First-principles data

crystal & symmetry & functional & site-resolved spin magnetic moment of Ce [Bohr magnetons] \\
\hline
CePt & Cmcm & BLYP & 0.70 \\